## AlGa2 [I4/mmm, #139]
r2SCAN meta-GGA results
unit cell volume (Z = 2): 101.8 Å³

## cadmoselite (CdSe)
HSE06 hybrid DFT results
unit cell volume (4 atoms): 115.8 Å³

## TiSi2 [Fm-3m, #225]
LDA+SOC results
unit cell volume (Z = 4): 197.9 Å³

## α-ThSi2-type LaSi2 [I41/amd]
r2SCAN meta-GGA results
unit cell volume: 261.5 Å³
number of formula units Z: 4
volume per atom: 21.79 Å³

## Ti2Rh4SiGe [Cmmm, #65]
HISS results
unit cell volume: 216.4 Å³
number of formula units Z: 2

## TiNiP [P63/mmc, #194]
PET-OMat-S (machine-learned potential) results
unit cell volume: 79.77 Å³
number of formula units Z: 2

## HfZr3I8 [R3m, #160]
r2SCAN+D3(BJ) results
unit cell volume (hexagonal axes): 1105 Å³
number of formula units Z: 3

## Fe4Rh5Ir4 [I4/m, #87]
r2SCAN meta-GGA results
unit cell volume (Z = 2): 352.0 Å³

## NiAs-type BaO [P63/mmc]
HSE06 hybrid DFT results
unit cell volume: 81.69 Å³
number of atoms in the cell: 4

## CsAlSi [P-6m2]
optB88-vdW results
unit cell volume: 98.63 Å³
number of formula units Z: 1
volume per atom: 32.88 Å³

## Sc4AsSb3 [Cmmm]
MACE-MPA-0 (machine-learned potential) results
unit cell volume: 389.1 Å³
number of atoms in the cell: 16

## C [Cmcm]
LCBOP (force field) results
unit cell volume (24 atoms): 148.9 Å³
volume per atom: 6.205 Å³

## CaLa2Ga3 [P4/mmm]
r2SCAN meta-GGA results
unit cell volume (Z = 1): 156.0 Å³

## EuPtGe3 [I4mm, #107]
MACE-MPA-0 (machine-learned potential) results
unit cell volume (10 atoms): 207.1 Å³
volume per atom: 20.71 Å³

## BaLa5Bi6 [C2/m]
r2SCAN+rVV10 results
unit cell volume (24 atoms): 901.9 Å³
volume per atom: 37.58 Å³

## CdZnSiO4 [Imma, #74]
r2SCAN meta-GGA results
unit cell volume: 302.2 Å³
number of formula units Z: 4

## Ga7AlTeSe7 [P3m1, #156]
PET-OMAD-S+D3(BJ) (machine-learned potential) results
unit cell volume (16 atoms): 377.3 Å³
volume per atom: 23.58 Å³

## Bi3Mo4Sb3Te8 [P3]
r2SCAN+D4 results
unit cell volume: 570.1 Å³
number of formula units Z: 1

## TiNiGe [Pnma]
DFT (PBE) results
unit cell volume: 169.7 Å³
number of atoms in the cell: 12

## PbSi4CGe4 [R3m, #160]
MACE-MPA-0 (machine-learned potential) results
unit cell volume (hexagonal axes, Z = 3): 679.0 Å³

## SrAsH [P21/m]
HSE06 hybrid DFT results
unit cell volume (6 atoms): 134.4 Å³

## PbIrF6 [R-3]
DFT (PBEsol) results
unit cell volume (hexagonal axes, Z = 3): 381.9 Å³
volume per atom: 15.91 Å³

## PbSnSSe [Amm2, #38]
rev-vdW-DF2 results
unit cell volume: 211.9 Å³
number of formula units Z: 2

## InGaAlAs3 [P3m1]
rSCAN results
unit cell volume: 147.8 Å³
number of formula units Z: 1

## In2GaAlS4 [I-4, #82]
r2SCAN meta-GGA results
unit cell volume: 396.3 Å³
number of atoms in the cell: 16

## Fe2Pt3Ni4 [C2/m]
HSE12 results
remark: doubtful: the cell isn't fully relaxed
unit cell volume: 243.1 Å³
number of formula units Z: 2

## WPt2 [Immm, #71]
DFT (PBEsol) results
unit cell volume: 89.82 Å³
number of formula units Z: 2

## NbZr4N5 [Immm, #71]
SevenNet-0 (machine-learned potential) results
unit cell volume (Z = 2): 241.8 Å³

## YHfIrZn [F-43m, #216]
LAK results
unit cell volume (16 atoms): 318.0 Å³

## Ge2N2O [Cmc21, #36]
DFT (PBEsol) results
unit cell volume: 279.4 Å³
number of formula units Z: 4

## NbTe5 [Cmcm, #63]
r2SCAN+D3(BJ) results
unit cell volume: 759.0 Å³
number of formula units Z: 4
volume per atom: 31.62 Å³

## LiIr2AgO6 [R3, #146]
MACE-MPA-0 (machine-learned potential) results
unit cell volume (hexagonal axes): 329.2 Å³
number of atoms in the cell: 30